* cubic MoWMnAl (space group F4̄3m, No. 216): DFT (PBEsol) cell volume V (16 atoms) 226.5 Å³
* alpha-vanadium pentoxide: DFT (PBEsol) unit cell volume 177.9 Å³, number of formula units Z 2
* rhombohedral Li₂NbBiO₆ (space group R3̄, No. 148): PET-OMat-S+D3(BJ) (machine-learned potential) volume of the conventional unit cell (hexagonal axes) 343.0 Å³, number of formula units Z 3
* tetragonal Fe₉Pt₂Pd (space group P4/mmm, No. 123): PET-OMat-S (machine-learned potential) conventional cell volume 156.1 Å³, number of atoms in the cell 12
* orthorhombic CaMnB₄ (space group Cmmm, No. 65): r2SCAN meta-GGA unit-cell volume 231.8 Å³, number of atoms in the cell 24
* K3Na2ZnF9 (space group P-3m1): r2SCAN meta-GGA cell volume (Z = 1) 218.4 Å³, volume per atom 14.56 Å³
* monoclinic B₄O₅F₂ (space group C2/m, No. 12): r²SCAN+rVV10 cell volume V 243.1 Å³, number of formula units Z 2
* Mg3BN3 (space group P4/mmm): r2SCAN meta-GGA cell volume V (Z = 1) 74.62 Å³